Computed values

We ran r2SCAN+D3(BJ) on Re3S3SeTe2 (Cm, No. 8) and found that its mean distance d_avg of the 6 nearest atoms from the Re site is 2.529 Å.